compound & space group & system & theory & remark & result \\
\hline
Sm$_2$O$_2$(CN$_2$) & P$\bar{3}$m1, no. 164 & N$_{O}$ defect & r²SCAN with HSE06 band edges & - & unpaired electrons (charge +3) 2; unpaired electrons (charge +2) 1; unpaired electrons (charge +1) 0.00; unpaired electrons (charge 0) 1; unpaired electrons (charge -1) 0.00 \\
BaHgSe$_2$ & Pmc2$_1$, no. 26 & Se$_{Hg}$ defect, at (0.5, 0.35, 0.84) on the 2b Wyckoff position & r²SCAN+rVV10 with HSE06 band edges & further charges may be stable & unpaired electrons (charge +2) 0.00; unpaired electrons (charge +1) 1; unpaired electrons (charge 0) 0.00; unpaired electrons (charge -2) 0.00 \\
C$_6$H$_6$AgNO$_3$S & P2$_1$/c, no. 14 & Va$_{Ag}$ defect & r²SCAN+rVV10 with HSE06 band edges & further charges may be stable & unpaired electrons (charge 0) 1; unpaired electrons (charge -1) 0.00 \\
BaYCuTe$_3$ & Cmcm, no. 63 & Cu$_{Y}$ defect & r²SCAN+rVV10 with HSE06 band edges & further charges may be stable & unpaired electrons (charge -1) 1; unpaired electrons (charge -2) 0.00 \\
KH$_4$F$_5$ & I4$_1$/a, no. 88 & Va$_{K}$ defect & r²SCAN with HSE06 band edges & further charges may be stable & unpaired electrons (charge 0) 1; unpaired electrons (charge -1) 0.00 \\
rutile tin(IV) oxide & - & Y$_{Sn}$ defect & r²SCAN with HSE06 band edges & further charges may be stable & unpaired electrons (charge 0) 1; unpaired electrons (charge -1) 0.00 \\
MgBeSe$_2$ & I$\bar{4}$2d, no. 122 & Be$_{Mg}$ defect & r²SCAN with HSE06 band edges & - & unpaired electrons (charge +1) 1; unpaired electrons (charge 0) 0.00 \\
Cu2HfSe3 & C2/m & Hf on Cu's site, site 4i at 0.04 0 0.16 & r²SCAN with HSE06 band edges & further charges may be stable & unpaired electrons (charge +3) 0.00; unpaired electrons (charge +2) 1; unpaired electrons (charge +1) 2 \\
Al$_2$MoO$_6$ & P4$_2$/mnm, no. 136 & F$_{O}$ defect, 4f site at (0.3, 0.3, 0) & r²SCAN with HSE06 band edges & further charges may be stable; Its formation energy is below zero at every Fermi level, so either the crystal takes up this defect in bulk, or a competing phase that would limit it isn't listed & unpaired electrons (charge +1) 0.00; unpaired electrons (charge 0) 1 \\
Ba$_2$DySbO$_6$ & Fm$\bar{3}$m, no. 225 & Va$_{O}$ defect & r²SCAN with HSE06 band edges & further charges may be stable & unpaired electrons (charge +2) 0.00; unpaired electrons (charge +1) 1; unpaired electrons (charge 0) 0.00 \\
alpha-bismuth tetratitanate & - & N$_{O}$ defect, Wyck. 8f, x/a = 0.18, y/b = 0.26, z/c = 0.72 & r²SCAN with HSE06 band edges & - & unpaired electrons (charge +3) 2; unpaired electrons (charge +2) 1; unpaired electrons (charge +1) 0.00; unpaired electrons (charge -1) 0.00 \\
bixbyite diindium trioxide & - & Va$_{In}$ defect, Wyckoff position 24d at (0.28, 0, 0.25) & r²SCAN with HSE06 band edges & further charges may be stable & unpaired electrons (charge +3) 0.00; unpaired electrons (charge +2) 1; unpaired electrons (charge +1) 0.00; unpaired electrons (charge 0) 1; unpaired electrons (charge -1) 0.00; unpaired electrons (charge -2) 1 \\
Sr$_3$MgPtO$_6$ & R$\bar{3}$c, no. 167 & O$_{i}$ defect & r²SCAN with HSE06 band edges & further charges may be stable & unpaired electrons (charge 0) 0.00; unpaired electrons (charge -1) 1; unpaired electrons (charge -2) 0.00 \\
Ca$_2$SiB$_2$O$_7$ & P$\bar{4}$2$_1$m, no. 113 & Va$_{Si}$ defect & r²SCAN with HSE06 band edges & further charges may be stable & unpaired electrons (charge +2) 0.00; unpaired electrons (charge +1) 1; unpaired electrons (charge 0) 2; unpaired electrons (charge -1) 1; unpaired electrons (charge -2) 0.00; unpaired electrons (charge -3) 1 \\
ScVTe2O8 & P21/c & V on Te's site, site 4e at 0.35 0.74 0.28 & r²SCAN+rVV10 with HSE06 band edges & - & unpaired electrons (charge +1) 0.00; unpaired electrons (charge 0) 1; unpaired electrons (charge -1) 2 \\
GaAl3N4 & Pmn21 & Ga vacancy & r²SCAN with HSE06 band edges & - & unpaired electrons (charge -2) 1; unpaired electrons (charge -3) 0.00 \\
magnesium aluminium oxide spinel & - & Si$_{Al}$ defect & r²SCAN with HSE06 band edges & further charges may be stable & unpaired electrons (charge +1) 0.00; unpaired electrons (charge 0) 1 \\
CsNaTiO3 & Cmcm & Ti on Na's site & r²SCAN with HSE06 band edges & - & unpaired electrons (charge +3) 0.00; unpaired electrons (charge +2) 1; unpaired electrons (charge +1) 2; unpaired electrons (charge 0) 3; unpaired electrons (charge -1) 2 \\
Hf7TiO16 & P1 & O vacancy, site 1a at 0.36 0.12 0.3 & r²SCAN with HSE06 band edges & further charges may be stable & unpaired electrons (charge +2) 0.00; unpaired electrons (charge +1) 1; unpaired electrons (charge 0) 0.00 \\
SbO$_2$F & Cc, no. 9 & H$_{i}$ defect & r²SCAN with HSE06 band edges & further charges may be stable & unpaired electrons (charge +1) 0.00; unpaired electrons (charge 0) 1 \\
SbPS4 & P-1 & N on S's site, site 2i at 0.45 0.08 0.7 & r²SCAN+rVV10 with HSE06 band edges & further charges may be stable & unpaired electrons (charge 0) 1; unpaired electrons (charge -1) 0.00 \\
Ba$_4$TiSb$_4$ & P4$_2$/nmc, no. 137 & Ta$_{Ti}$ defect & r²SCAN+rVV10 with HSE06 band edges & further charges may be stable & unpaired electrons (charge +1) 0.00; unpaired electrons (charge 0) 1 \\
SrGaTaO$_5$ & C2/c, no. 15 & Va$_{Ga}$ defect & r²SCAN with HSE06 band edges & further charges may be stable & unpaired electrons (charge +3) 0.00; unpaired electrons (charge +2) 1; unpaired electrons (charge -2) 1; unpaired electrons (charge -3) 0.00 \\
In$_2$GeS$_4$ & Pnma, no. 62 & Sn$_{In}$ defect, 4c (0.07, 0.25, 0.1) & r²SCAN with HSE06 band edges & - & unpaired electrons (charge +1) 0.00; unpaired electrons (charge 0) 1; unpaired electrons (charge -1) 0.00 \\
magnesium monoxide & - & Sc$_{Mg}$ defect & r²SCAN with HSE06 band edges & further charges may be stable & unpaired electrons (charge +1) 0.00; unpaired electrons (charge 0) 1 \\
YWN$_3$ & C2/c, no. 15 & N$_{W}$ defect & r²SCAN with HSE06 band edges & - & unpaired electrons (charge +3) 0.00; unpaired electrons (charge +1) 0.00; unpaired electrons (charge 0) 1; unpaired electrons (charge -1) 0.00 \\
Li$_8$Ta$_2$O$_9$ & P$\bar{1}$, no. 2 & Cl$_{O}$ defect, 2i position, fractional coordinates 0.42, 0.36, 0.06 & r²SCAN with HSE06 band edges & further charges may be stable & unpaired electrons (charge +1) 0.00; unpaired electrons (charge 0) 1 \\
germanium disulphide & I$\bar{4}$2d, no. 122 & S$_{Ge}$ defect & r²SCAN with HSE06 band edges & - & unpaired electrons (charge +2) 0.00; unpaired electrons (charge +1) 1; unpaired electrons (charge 0) 0.00; unpaired electrons (charge -1) 1; unpaired electrons (charge -2) 0.00 \\
Ca$_5$Si$_2$N$_6$ & C2/m, no. 12 & Si$_{N}$ defect, 4i position, fractional coordinates 0.39, 0, 0.58 & r²SCAN with HSE06 band edges & - & unpaired electrons (charge +3) 0.00; unpaired electrons (charge 0) 1; unpaired electrons (charge -1) 0.00 \\
tricalcium tellurate & P2$_1$/c, no. 14 & Li$_{Ca}$ defect, crystallographic site 2a located at 0, 0, 0 & r²SCAN with HSE06 band edges & further charges may be stable & unpaired electrons (charge 0) 1; unpaired electrons (charge -1) 0.00 \\
sulvanite-type Cu$_3$NbTe$_4$ & - & W$_{Nb}$ defect & r²SCAN+rVV10 with HSE06 band edges & further charges may be stable & unpaired electrons (charge +1) 0.00; unpaired electrons (charge 0) 1 \\
cubic hafnium tungstate & - & O$_{i}$ defect & r²SCAN with HSE06 band edges & - & unpaired electrons (charge +2) 2; unpaired electrons (charge +1) 1; unpaired electrons (charge 0) 0.00; unpaired electrons (charge -2) 0.00 \\